Simulation summary

BaSi2 (P6/mmm), -0.5% uniaxial strain along [11-20] | HSE06 | calculated bandgap energy 0.00 eV [measured: unstrained BaSi2 (orthorhombic): band gap = 1.3 eV (polycrystal, resistivity vs temperature)]
NiFeSe4 (No. 12) | r²SCAN+rVV10 | Ni 3d contribution to N(E_F) in states per eV per Ni atom 0.22 | Fe 3d contribution to N(E_F) in states per eV per Fe atom 1.32 | Se 4p contribution to N(E_F) in states per eV per Se atom 0.29
MgSc2S4 (Fd-3m), (100) surface | r2SCAN (remark: may be polar) | surface energy σ 0.89 J m⁻²
Y3WO6(BO3) (No. 173), absolute temperature 300 K | r2SCAN | lattice thermal conductivity 2.5 W m⁻¹ K⁻¹ | lattice thermal conductivity without isotope scattering 2.6 W m⁻¹ K⁻¹ | lattice thermal conductivity κ_L for 100 nm grains 2.0 W m⁻¹ K⁻¹ | thermal diffusivity of the lattice 1.0 mm²/s | C_V/V 2.52 MJ/(m³ K) | C_v-weighted anharmonic phonon linewidth as % of frequency 2.7
Ta2MnPt9 (P4/mmm) | r2SCAN | abs(m_spin) on Mn (SOC) 4.28 Bohr magnetons
Au2Cu3 (No. 139), 12 GPa | PBEsol (remark: without LO-TO splitting) | highest-frequency Γ mode without LO–TO splitting 244 1/cm
Co2BiO6 (No. 162) | PBEsol | net spin moment 0.18 Bohr magnetons per atom
Zr5NbRh4 (P4/mmm) | r2SCAN | (ρλ)_max (worst transport axis) 31.6 ×10⁻¹⁶ Ω m²